| Formula | Space group | Case | Functional | Result |
|---|---|---|---|---|
| Sr2ScGaO5 | Ima2 | F on O's site, site 8c at 0.01 0.75 0.25, in the growth that favours it most | r2SCAN with HSE06 band edges | formation energy with Fermi level in mid gap -0.18 eV |
| rhombohedral OsCd3Na3O8 | R-3m, No. 166 | - | r²SCAN | plasma frequency 1.14 eV; rms Fermi velocity 1.41 ×10⁵ m/s; resistivity times mean free path 57.1 ×10⁻¹⁶ Ω m²; lowest plasma frequency 0.42 eV; highest plasma frequency 1.36 eV; resistivity times mean free path along best axis 40.6 ×10⁻¹⁶ Ω m² |
| cubic Tb3SiBr3 | I4132, No. 214 | - | r²SCAN | resistivity at 300 K 88.0 μΩ cm |
| ZnAl2SnN4 | I-42m | temperature: 300, grain: 20 | HSE06 | lattice thermal conductivity along c at 300 K by the Boltzmann equation in HSE06 65.03 W/(m K) |